Q: What does phonons at Γ and the response to a field (r²SCAN+rVV10) give for ordered TlSe0.5S0.5 (Fmmm) (temperature: 600, bands: hse06, carriers: holes, doping: 19)?
A: The static permittivity, as AMSET was given it is 34.2 and the polar phonon's effective energy is 14 meV.